r2SCAN+U gives K2Mn(SO4)F3 (#14) a field gradient Vzz (S) of 3.51 ×10²¹ V/m², a field gradient's asymmetry (S) of 0.76, a quadrupole coupling size (S) of 5.88 MHz and a highest NQR line (S) of 3.21 MHz.

r2SCAN+rVV10 predicts that FrGaS2 (C2/c) has a hole mass (at 3° from c) of 1.8 m_e, a hole mass (at 3° from the normal to the bc plane) of 2.6 m_e and a hole mass (along b) of 27 m_e.